First-principles data

Formula	Space group	Method	Result
Ti$_{2}$PtBe$_{2}$	No. 127	r2SCAN	cell volume 126.4 Å³; number of atoms in the cell 10
FeAlO3	R32	r2SCAN	volume of the conventional unit cell (hexagonal axes, Z = 6) 278.3 Å³